First-principles data

r²SCANh run on monoclinic praseodymium calcium oxyborate [Cm] finished: cell volume = 460.1 Å³, number of atoms in the cell = 36, volume per atom = 12.78 Å³
r2SCAN run on rhombohedral NaRhSe₂ [R-3m] finished: cell volume V (hexagonal axes) = 243.5 Å³, number of formula units Z = 3